C20H18F4N2NiO6 (space group P-1); r²SCAN+rVV10 shifted to the HSE06 gap; E_onset (direct absorption, α = 1/μm): 4.92 eV; calculated energy difference ΔE (absorption onset minus band gap): 0.29 eV; E_onset (direct absorption, α = 10/μm): 5.61 eV; direct absorption coefficient at 589 nm: 0.00 per μm; theoretical maximum power conversion efficiency of a 0.5 μm thick solar cell from direct absorption: 0.0 %